Calculated properties

crystal, symmetry, system, theory, result
SrMg12, I4/mmm, -, DFT-r2SCAN, plasma frequency ωp 4.41 eV; Fermi-surface rms average of vF 6.94 ×10⁵ m/s; figure of merit ρ0λ 18.8 ×10⁻¹⁶ Ω m²; minimum plasma frequency 3.99 eV; largest intraband plasma frequency 5.15 eV; resistivity–mean free path product along the best axis 15.1 ×10⁻¹⁶ Ω m²
GaHfSbO6, P21/c, -, r²SCAN+rVV10, mean atomic volume 11.0 Å³ per atom
rhombohedral yttrium oxyfluoride, R-3m, "Fe_i diffusion, q=+1, unpaired electrons: 3", DFT-HSE06, migration energy for two-dimensional diffusion in the (0 0 1) plane 2.57 eV
zircon-type ytterbium orthophosphate, -, at 300 K, DFT-r2SCAN, median mean free path (MFP) of heat-conducting phonons 65 nm; median speed of heat-carrying phonons 3.3 km s⁻¹; median lifetime of heat-carrying phonons 20 ps